DFT results

Q: What does hybrid DFT (HSE06) give for monoclinic ScOI [C2/m, monoclinic]?
A: The volume of the unit cell (Z = 8) is 584.2 Å³.

Q: What does r2SCAN+rVV10 give for trigonal Sn<sub>6</sub>HgPbCa<sub>20</sub>As<sub>6</sub>Se<sub>18</sub> [P31m, trigonal]?
A: The volume of the unit cell (52 atoms) is 1388 Å³.